r²SCAN+rVV10 gives rhombohedral Rb3Au3Sb2 (R-3m) a cell volume (hexagonal axes, Z = 3) of 774.0 Å³.
r2SCAN gives orthorhombic MnRhGe (Ima2) a cell volume of 528.8 Å³ and a number of atoms in the cell of 36.
PBEsol gives fcc titanium a cell volume (4 atoms) of 66.75 Å³.
LDA predicts that rhombohedral Sr4RhAg3 (R-3m) has a cell volume (hexagonal axes) of 591.5 Å³ and a number of atoms in the cell of 24.
r2SCAN predicts that beta1-trinickel silicide has a cell volume of 41.52 Å³ and a number of formula units Z of 1.
PBEsol predicts that monoclinic LiBaBO3 (C2/m) has a cell volume of 290.6 Å³ and a number of formula units Z of 4.
PBEsol predicts that tetragonal W2PtGe5 (P4/mmm) has a cell volume (Z = 1) of 125.8 Å³.
r2SCAN gives LaSc3O6 (P21/c) a cell volume (Z = 8) of 1031 Å³.
WC predicts that Au2SbTe (P-6m2) has a cell volume (Z = 1) of 95.34 Å³ and a volume per atom of 23.84 Å³.
r²SCAN+D4 predicts that monoclinic P2S2I4 (C2/m) has a cell volume of 632.0 Å³ and a number of atoms in the cell of 16.
r2SCAN predicts that hexagonal Sr2Ag3AuAl6 (P-6m2) has a cell volume (12 atoms) of 240.9 Å³ and a volume per atom of 20.07 Å³.
r2SCAN gives orthorhombic LaTi2O5 (Pmmn) a cell volume of 215.7 Å³ and a number of atoms in the cell of 16.
PBEsol predicts that monoclinic LaAs2 (lanthanum diarsenide) (P21/c) has a cell volume (12 atoms) of 290.6 Å³.
PET-OMat-S (machine-learned potential) predicts that monoclinic Ag2Ni3Sn2 (C2/m) has a cell volume of 245.1 Å³ and a number of atoms in the cell of 14.
EAM (force field) predicts that orthorhombic TiTaMo2 (Pmmm) has a cell volume of 66.21 Å³ and a number of formula units Z of 1.
SevenNet-l3i5 (machine-learned potential) predicts that rhombohedral YAuF6 (R-3) (remark: doubtful: it relaxed to a cell whose proportions differ from the given one's by over 8%) has a cell volume (hexagonal axes, Z = 3) of 386.6 Å³.